* HfSi(210) [Pnma] on ScB12(100) [Fm-3m]: r2SCAN+rVV10 work of separation 3.39 J/m², shortest distance across 2.01 Å, contact potential -0.88 eV
* Ce2CrN3 (cerium chromium nitride) [#71]: r2SCAN elastic constant (C44) 131 GPa, elastic constant (C55) 96.7 GPa, elastic constant (C66) 78.9 GPa
* ordered Ge0.75Si0.25O2 [#154], Al replacing Ge (Al_Ge), on the 3a site at (0.27, 0, 2/3): r2SCAN with HSE06 band edges (remark: further charges may be stable) transition level above valence band (0/-1) 2.29 eV, transition level below conduction band (0/-1) 3.56 eV
* Ta4NbSn [C2/m]: r2SCAN states at the Fermi level 0.75 per eV per atom
* CuHg2InS4 [Pmn21], holes: r2SCAN with spin–orbit coupling (remark: The undoped crystal's own electrons and holes change the coefficient by 10 μV/K or more up to 10¹⁹ per cm³ at 300 K, up to 10²⁰ at 600 K and up to 10²⁰ at 900 K, and the second set's often at heavier doping and lower temperature too. Those values, of which some even have their sign reversed, hang on the gap, and on giving electrons and holes the same relaxation time. r2SCAN usually makes a gap too narrow. HSE06 gives these bands a gap of 0.73 eV) highest power factor over relaxation time (with a coefficient of at least 100 microvolt per K, 300 K) 8.9 ×10¹⁰ W/(m K² s)
* CaNi5As3 (calcium nickel arsenide) [#63]: r2SCAN width of hyperbolic range 0.00 eV, mean interband ε2 from 800 to 2500 nm 36
* Ba4Pt4Zn3Cd [Imm2]: PBEsol energy of formation -0.58 eV/atom
* GaTaO2 (gallium tantalum oxide) [#187]: r2SCAN density 8.80 g/cm³, energy above competing phases 339 meV/atom, cohesive energy 5.99 eV/atom, states at Fermi level 0.39 per eV per atom